Computed values

r2SCAN+rVV10 gives rhombohedral BaSb2Te4 in #166 a volume of the unit cell (hexagonal axes) of 746.0 Å³ and a number of atoms in the cell of 21.

r2SCAN+rVV10 gives delafossite InCuO2 in #166 a volume of the unit cell (hexagonal axes) of 162.4 Å³ and a number of atoms in the cell of 12.

r²SCAN predicts that rhombohedral BiGaMg2O6 in #146 has a volume of the unit cell (hexagonal axes) of 328.4 Å³ and a number of atoms in the cell of 30.

SCAN predicts that tetragonal ZrHf3N4 in #123 has a volume of the unit cell of 92.06 Å³ and a number of formula units Z of 1.

r2SCAN+D3(BJ)-ATM predicts that orthorhombic V2Zn3O8 in #64 has a volume of the unit cell (Z = 4) of 571.1 Å³.

HSE06 gives cubic Ni3Nb in #223 a volume of the unit cell of 97.54 Å³ and a number of formula units Z of 2.

HSE06 predicts that tetragonal ZnCu2Cl4 in #121 has a volume of the unit cell of 321.9 Å³ and a number of atoms in the cell of 14.

PBE gives ferroelectric LiTaO3 in R3c a volume of the unit cell (hexagonal axes, 30 atoms) of 325.2 Å³ and a volume per atom of 10.84 Å³.

N12-SX predicts that Ca2MgNSb in P4/mmm has a volume of the unit cell of 102.0 Å³, a number of formula units Z of 1 and a volume per atom of 20.41 Å³.

r²SCAN gives rhombohedral AgTi in #166 a volume of the unit cell (hexagonal axes) of 102.2 Å³, a number of atoms in the cell of 6 and a volume per atom of 17.04 Å³.

r²SCAN predicts that orthorhombic Zn4PdNiLa2 in #38 has a volume of the unit cell of 308.3 Å³, a number of formula units Z of 2 and a volume per atom of 19.27 Å³.

HSE06 predicts that tetragonal AlMoNbTa in #99 has a volume of the unit cell (4 atoms) of 66.77 Å³ and a volume per atom of 16.69 Å³.

r2SCAN+rVV10 predicts that tetragonal Ru2LaSi in #141 has a volume of the unit cell (Z = 8) of 602.2 Å³ and a volume per atom of 18.82 Å³.

r2SCAN+D3(BJ) gives Ga4AlN5 in Imm2 a volume of the unit cell of 221.6 Å³ and a number of formula units Z of 2.

r²SCAN predicts that RbNa2VO4 in I-42m has a volume of the unit cell of 250.1 Å³ and a number of atoms in the cell of 16.

PBE+D3(BJ) gives WMo3Se8 in Pm a volume of the unit cell (12 atoms) of 241.2 Å³.

rMS-RPBEl predicts that tetragonal BaFr2Cl4 in #139 has a volume of the unit cell of 696.5 Å³, a number of formula units Z of 2 and a volume per atom of 49.75 Å³.

LDA gives orthorhombic KO in #64 a volume of the unit cell of 277.4 Å³, a number of atoms in the cell of 16 and a volume per atom of 17.34 Å³.

r2SCAN+U predicts that cubic Fe6Mn4O13 in #217 has a volume of the unit cell of 651.8 Å³, a number of atoms in the cell of 46 and a volume per atom of 14.17 Å³.

PET-MAD-S 1.6 (machine-learned potential) predicts that orthorhombic Al2GaInP3As in #25 has a volume of the unit cell of 178.2 Å³ and a number of formula units Z of 1.

r2SCAN+rVV10 gives tetragonal CuBaH in #129 a volume of the unit cell (Z = 2) of 126.8 Å³.

HSE06 gives orthorhombic Sn3CoMn2 in #65 a volume of the unit cell of 251.8 Å³ and a number of formula units Z of 2.

HSE06+D3 predicts that orthorhombic CsScSe2O6 in #62 has a volume of the unit cell of 666.8 Å³, a number of atoms in the cell of 40 and a volume per atom of 16.67 Å³.

TM predicts that tetragonal MgKAsO4 in #82 has a volume of the unit cell (Z = 2) of 244.2 Å³ and a volume per atom of 17.44 Å³.

LAK predicts that rhombohedral ScCsS2 in #166 has a volume of the unit cell (hexagonal axes) of 319.7 Å³ and a number of formula units Z of 3.

r²SCAN predicts that MgAu2SnS4 in P-4 has a volume of the unit cell of 230.5 Å³ and a number of atoms in the cell of 8.

r2SCAN+rVV10 predicts that tetragonal SiC3 in #122 has a volume of the unit cell of 126.1 Å³, a number of formula units Z of 4 and a volume per atom of 7.880 Å³.

r²SCAN predicts that trigonal AlBe2RbF8 in #147 has a volume of the unit cell (12 atoms) of 161.0 Å³.

PBEsol gives monoclinic InZnAgTe3 in #8 a volume of the unit cell of 375.1 Å³ and a number of atoms in the cell of 12.

HSEsol predicts that orthorhombic Sn3ZnCs2Se8 in #19 has a volume of the unit cell (Z = 4) of 1839 Å³.

PBEsol predicts that orthorhombic MnCa2O3 in #71 has a volume of the unit cell of 149.3 Å³ and a number of atoms in the cell of 12.

PET-OMAD-S (machine-learned potential) gives cubic Ga2Pd in #225 a volume of the unit cell (Z = 4) of 205.4 Å³.